Calculated properties

Compound; Space group; System; Functional; Result
Fe7Pd intermetallic; I4/mmm; -; SevenNet-0 (machine-learned potential); bulk modulus B0 163 GPa
EuZn5 intermetallic; P6/mmm; -; r²SCAN; "shortest Zn–Zn bond length 2.61 Å; Eu–Zn nearest-neighbor distance 3.10 Å"
Sc6ZnAl3; P21/m; -; r²SCAN; E_f -0.4 eV per atom
lithium magnesium phosphide LiMgP; Pnma; -; r2SCAN shifted to the HSE06 gap; "refractive index na at 589 nm 2.71; refractive index n along [010] at λ = 589 nm 2.69; refractive index along the c axis at 589 nm 2.69"
cesium manganese arsenide CsMnAs; P4/nmm; -; r2SCAN+rVV10; "pressure coefficient of the band gap dE_g/dP -133 meV/GPa; theoretical band gap volume deformation potential 3.12 eV; theoretical logarithmic volume derivative of the minimum direct bandgap 3.18 eV; volume dependence of the magnetic moment, ∂ln m/∂ln V 0.13; bulk modulus 23.5 GPa"
ordered Sn0.5Ge0.5Si2N4; I-4; -; r²SCAN; volume 11 Å³/atom
wurtzite-derived Zn2PN3; -; -; GGA-PBEsol; E_f -0.5 eV per atom
copper uranate; P21/c; temp. 300 K; r²SCAN; "median phonon MFP for thermal transport 37 nm; v_median of heat-carrying phonons 2.5 km s⁻¹; median phonon lifetime (heat-carrying modes) 13 ps"
LaY3Pd2 intermetallic; Pmc21; -; r²SCAN; "perceptual lightness L* 77; a* coordinate in CIELAB color space 2; b* 11; colour coordinate C* (CIELAB) 11"
rubidium aluminum fluoride RbAl2F7; P2/m; -; r²SCAN; "magnitude of CQ(Al) 6.25 MHz; highest pure quadrupole resonance frequency of aluminum 1.86 MHz"
ordered GeSe0.75S0.25; P-1; -; r2SCAN+rVV10; "upper limit of the phonon spectrum 296 cm⁻¹; zone-center wavenumber νLO of the highest longitudinal mode 294 cm⁻¹; phonon band centre 146 cm⁻¹; equivalent Debye temperature for the first phonon frequency moment 280 K; largest gap in the phonon spectrum 34 cm⁻¹; zero-point vibrational energy 27.1 meV per atom"
copper aluminum silicide Cu2AlSi; Fm-3m; -; HSE; frequency of the lowest Γ-point optical mode (negative values denote imaginary frequencies) 75.73 cm⁻¹